Crystal  Space group  Method  Cell volume V (hexagonal axes) [Å³]  Number of formula units Z
In3Al2PSb4  R3m  PET-OMat-S (machine-learned potential)  955.2  3